| Crystal | Space group | Theory | Heat of formation [eV atom⁻¹] |
|---|---|---|---|
| La₄P₂TeSe | #10 | r²SCAN+rVV10 | -2.01 |